At the r2SCAN level, PtAs (#164) shows a resistivity times mean free path, ρλ (in the basal plane) of 9.426 10⁻¹⁶ Ω m² and a resistivity times mean free path, ρλ (along c) of 14.95 10⁻¹⁶ Ω m².
At the PBEsol level, SnAg$_{5}$ (#155) shows a resistivity times mean free path, ρλ (in the basal plane) of 12.49 10⁻¹⁶ Ω m², a resistivity times mean free path, ρλ (along c) of 13.49 10⁻¹⁶ Ω m², a Poisson's ratio (Hill average) of 0.384, a longitudinal speed of sound in a polycrystal of 3.734 km/s, a transverse speed of sound in a polycrystal of 1.619 km/s and an elastic Debye temperature of 209.4 K.
According to PBEsol, LaCuGe (P-6m2) has a resistivity times mean free path, ρλ (in the basal plane) of 23.70 10⁻¹⁶ Ω m² and a resistivity times mean free path, ρλ (along c) of 31.18 10⁻¹⁶ Ω m².
According to r2SCAN, Rh$_{3}$Sb (#139) has a resistivity times mean free path, ρλ (in the basal plane) of 7.924 10⁻¹⁶ Ω m² and a resistivity times mean free path, ρλ (along c) of 9.655 10⁻¹⁶ Ω m².
According to PBEsol, Ag$_{3}$Cu$_{2}$La (#191) has a resistivity times mean free path, ρλ (in the basal plane) of 17.59 10⁻¹⁶ Ω m², a resistivity times mean free path, ρλ (along c) of 7.145 10⁻¹⁶ Ω m², a Poisson's ratio (Hill average) of 0.350, a longitudinal speed of sound in a polycrystal of 4.049 km/s, a transverse speed of sound in a polycrystal of 1.946 km/s and an elastic Debye temperature of 246.8 K.